Calculated properties

Q: What does r²SCAN give for RbCuSe (space group P6_3/mmc)?
A: The unit cell volume (Z = 2) is 156.6 Å³ and the volume per atom is 26.11 Å³.

Q: What does GGA-PBE give for NdIrCuGe2 (space group P4/nmm)?
A: The unit cell volume is 185.8 Å³ and the number of formula units Z is 2.

Q: What does EAM (force field) give for TaAu5 (space group C2/m) (remark: doubtful: it relaxed to a cell whose proportions differ from the given one's by over 8%)?
A: The unit cell volume is 209.4 Å³, the number of atoms in the cell is 12 and the volume per atom is 17.45 Å³.

Q: What does GGA-PBE give for AgI2 (space group R-3m)?
A: The unit cell volume (hexagonal axes) is 789.7 Å³, the number of formula units Z is 6 and the volume per atom is 43.87 Å³.

Task: estimate the AM05 result for SrCa3O4 (space group Pm-3m).
Answer: unit cell volume (8 atoms) 117.0 Å³

Task: estimate the r²SCAN result for Ti6ZnIn3 (space group P2_1/m).
Answer: unit cell volume 364.4 Å³ and number of atoms in the cell 20

Q: What does GGA-PBEsol give for InAl4AsSb3P (space group Cm)?
A: The unit cell volume (20 atoms) is 540.7 Å³.

Task: estimate the r²SCAN+rVV10 result for Mo2SiO7 (space group P2).
Answer: unit cell volume 993.6 Å³ and number of formula units Z 8

Task: estimate the SevenNet-0 (machine-learned potential) result for LiNO3 (space group R-3c).
Answer: unit cell volume (hexagonal axes, Z = 6) 302.0 Å³

Q: What does PET-OMat-S (machine-learned potential) give for Ti8CN7 (space group Cmmm)?
A: The unit cell volume is 310.2 Å³ and the number of atoms in the cell is 32.

Task: estimate the GGA-PBEsol result for AlSi2TaO8 (space group I-4m2).
Answer: unit cell volume (24 atoms) 233.8 Å³ and volume per atom 9.743 Å³

Q: What does HSE give for RbKCsP (space group P6_3mc)?
A: The unit cell volume (Z = 2) is 333.6 Å³.

Task: estimate the r²SCAN+rVV10 result for Sr2NI (space group R-3m).
Answer: unit cell volume (hexagonal axes, Z = 3) 319.0 Å³ and volume per atom 26.58 Å³

Task: estimate the GGA-PBEsol result for KRhSe2 (space group P-3m1).
Answer: unit cell volume 90.25 Å³ and number of formula units Z 1

Q: What does PET-OMat-S (machine-learned potential) give for Ca2CoZnO6 (space group C2/m)?
A: The unit cell volume is 223.5 Å³ and the number of atoms in the cell is 20.

Q: What does r²SCAN+rVV10 give for Ag2Au4S3 (space group Pnn2)?
A: The unit cell volume (Z = 2) is 400.0 Å³ and the volume per atom is 22.22 Å³.

Task: estimate the Stillinger-Weber (force field) result for Cd2ZnS3 (space group P3m1).
Answer: unit cell volume (Z = 1) 137.9 Å³ and volume per atom 22.99 Å³

Q: What does r²SCAN give for YHTe (space group P-6m2)?
A: The unit cell volume (3 atoms) is 58.86 Å³.

Task: estimate the r²SCAN result for VCoRhZn (space group F-43m).
Answer: unit cell volume (Z = 4) 202.2 Å³

Q: What does r²SCAN give for LaPd2Al3 (space group Cmcm)?
A: The unit cell volume (24 atoms) is 456.0 Å³.

Q: What does r²SCAN give for NaGa2H7 (space group Pc)?
A: The unit cell volume (Z = 2) is 298.6 Å³ and the volume per atom is 14.93 Å³.

Task: estimate the GGA-PBEsol result for Cd2MgZn3S6 (space group P1).
Answer: unit cell volume (Z = 1) 257.3 Å³

Task: estimate the GGA-PBEsol result for MnGa2 (space group P4/mmm).
Answer: unit cell volume 45.96 Å³ and number of formula units Z 1

Q: What does GGA-PBEsol give for SrY2Te4 (space group P2/m)?
A: The unit cell volume is 247.3 Å³ and the number of formula units Z is 1.